Calculated properties

Compound & Space group & Theory & Result \\
\hline
rhombohedral thallium bismuth telluride (TlBiTe$_{2}$) & R$\bar{3}$m & r2SCAN+rVV10 & magnetic moment per formula unit 0.00 μB \\
La3Mg7In4 & Immm & r2SCAN+rVV10 & magnetic moment 0.00 μB/formula unit \\